Compound  Symmetry  Case  Theory  Remark  Result
C16H18ClNO  P-1  -  r2SCAN+rVV10  -  electron effective mass m* along a direction tilted 5° from the reciprocal axis a* 14 m₀; effective electron mass at 2° to the c direction 28 m₀
CuCdIn  Fmmm  -  DFT (r2SCAN)  -  volume 18.8 Å³/atom
monoclinic La<sub>4</sub>Ag<sub>2</sub>N  P2<sub>1</sub>/m, monoclinic  -  DFT (r2SCAN)  -  2p orbital population per N atom (occupied states) 3.7; band center ε_2p − E<sub>F</sub> of occupied N states -3.39 eV
tetragonal VRh<sub>6</sub>Zn  P4/mmm, tetragonal  -  DFT (r2SCAN)  metallic, and in good metals electrons carry most of the heat  Pugh's ratio B/G 2.16; longitudinal sound velocity v<sub>L</sub> 5.99 km s⁻¹; transverse speed of sound 3.20 km s⁻¹; v<sub>m</sub> 3.58 km s⁻¹; θ<sub>Debye</sub> 447 K; minimum lattice thermal conductivity 1.2 W/(m K)
orthorhombic Zn<sub>2</sub>HfO<sub>4</sub>  Cmmm, orthorhombic  -  DFT (PBEsol)  -  m<sub>e</sub>* 0.30 m₀
orthorhombic CoNi<sub>3</sub>Si<sub>2</sub>  Ibam, orthorhombic  -  DFT (r2SCAN)  -  mean Co Bader volume 10.9 Å^3; mean Ni Bader volume 11.6 Å^3; mean Si Bader volume 10.9 Å^3
tetragonal NaMgAs  P4/nmm, tetragonal  -  DFT (r2SCAN)  -  bulk modulus B<sub>0</sub> 37 GPa
Mg2Ir5GaB2  P4/mbm  -  DFT (r2SCAN)  -  enthalpy of formation -0.58 eV atom⁻¹
tetragonal Mg<sub>3</sub>ZrPd<sub>4</sub>  P4/mmm, tetragonal  -  DFT (r2SCAN)  -  bare intraband plasma frequency ħω_p 5.28 eV; minimum principal-axis bare plasma energy ħω_p,min 4.88 eV; first (lowest) plasmon energy 12.02 eV; quasi-static Q<sub>LSPR</sub> (−ε<sub>1</sub>/ε<sub>2</sub>) at 633 nm 0.79; percentage of solar radiation absorbed by an opaque slab 30 %; T<sub>lum</sub> (film thickness 10 nm) 37 %
orthorhombic RhNiAg<sub>4</sub>  Pmmm, orthorhombic  -  SevenNet-0 (machine-learned potential)  -  softest optical mode frequency at q = 0 (negative if unstable) 33.35 cm⁻¹
triclinic C<sub>12</sub>H<sub>15</sub>ClN<sub>2</sub>OS  P-1, triclinic  -  r2SCAN + SOC  -  spin splitting ΔE<sub>VB</sub> 0.00 meV; VB spin-splitting coefficient α 0.00 eV Å; spin-splitting energy ΔE (CB) 0.00 meV; conduction-band spin-splitting coefficient α 0.00 eV Å
Sn7S6Te  R-3m  -  PET-MAD-S 1.6 (machine-learned potential)  -  enthalpy of formation -0.39 eV atom⁻¹
AuInS  P21/c  Au vacancy, in the growth that favours it most  r2SCAN with HSE06 band edges  -  defect formation energy ΔH<sub>D</sub>,q (q = +1, E<sub>F</sub> = E<sub>V</sub>) 0.85 eV; defect formation energy ΔH<sub>D</sub>,q (q = -1, E<sub>F</sub> = E<sub>V</sub>) 2.00 eV
orthorhombic Ni<sub>5</sub>GeO<sub>4</sub>(BO<sub>3</sub>)<sub>2</sub>  Pmc2<sub>1</sub>, orthorhombic  -  r2SCAN+U  -  effective density of states for holes at T = 300 K 3.3e+20 cm⁻³; separation of the two highest valence bands in the VBM spin channel 0.00 eV; ΔE to VB top of opposite spin 0.70 eV
orthorhombic AgCu<sub>3</sub>O<sub>2</sub>  Cmce, orthorhombic  -  r2SCAN+U  -  magnetic moment per atom 0.00 μB per atom
orthorhombic Au<sub>3</sub>Bi  Pmmn, orthorhombic  -  hybrid DFT (HSE06)  -  calculated band gap in the presence of spin-orbit coupling 0.00 eV
tetragonal Ca<sub>2</sub>Pt<sub>4</sub>CuSn<sub>3</sub>  P-4m2, tetragonal  -  DFT (r2SCAN)  -  calculated electronic band gap 0.00 eV
tetragonal MgNiF<sub>4</sub>  I4<sub>1</sub>md, tetragonal  at T = 300 K  r2SCAN+U  -  third- to second-order force ratio F<sub>3</sub>/F<sub>2</sub> in percent at classical thermal displacements 20; four-phonon percentage of the total scattering rate of heat-carrying phonons 7; percentage of lattice thermal conductivity from wave-like tunnelling 5
triclinic CsMnSn<sub>3</sub>O<sub>8</sub>  P1, triclinic  -  r2SCAN+U  -  principal EFG component V<sub>zz</sub> at the Cs site 6.02 ×10²¹ V/m²; (V<sub>xx</sub> − V<sub>yy</sub>)/V<sub>zz</sub> at the Cs site 0.74; Cs quadrupolar coupling magnitude 0.499 MHz; max. NQR freq. (Cs) 0.101 MHz; principal EFG component V<sub>zz</sub> at the Mn site -2.44 ×10²¹ V/m²; (V<sub>xx</sub> − V<sub>yy</sub>)/V<sub>zz</sub> at the Mn site 0.85
4H-silicon carbide  P6<sub>3</sub>mc, hexagonal  -  DFT (r2SCAN)  -  phonon thermal conductivity κ<sub>ph</sub> in the direction where it is highest, from the Boltzmann equation with r2SCAN at 300 K 429.51 W/(m K)
orthorhombic strontium indium sulfide (SrIn<sub>2</sub>S<sub>4</sub>)  Fddd, orthorhombic  sulfur-site fluorine (F<sub>S</sub>), Wyck. 32h, x/a = 0.0, y/b = 0.09, z/c = 0.5  hybrid DFT (HSE06)  further charges may be stable  transition level (1+/1-) above E<sub>v</sub> 2.52 eV; transition level (1+/1-) below E<sub>c</sub> 0.70 eV
Pm-3m TiTc(110) on Cmcm Gd3NbO7(100)  -  -  r2SCAN+rVV10  -  shortest nearest-neighbor distance across the interface 2.05 Å; interface dipole 1.93 eV
Ti2PTe  R3m  -  DFT (r2SCAN)  -  second-order elastic constant C<sub>11</sub> 190 GPa; second-order elastic constant C<sub>12</sub> 52.5 GPa; second-order elastic constant C<sub>13</sub> 73.2 GPa; second-order elastic constant C<sub>33</sub> 195 GPa; second-order elastic constant C<sub>44</sub> 72.9 GPa; second-order elastic constant C<sub>14</sub> -14.3 GPa
palladium/a-Al<sub>2</sub>O<sub>3</sub> gate stack  -  -  DFT (r2SCAN)  a learned potential made the glass; this method failed a lab check: effective work function on HfO₂  effective work function of the metal on the dielectric 5.03 eV